DFT results

cubic LiCo₂Si in Fm3̄m by PBEsol -> cell volume (Z = 4) 157.8 Å³
LiGaSe2 in Pna21 by r2SCAN+rVV10 -> conventional cell volume (Z = 4) 369.0 Å³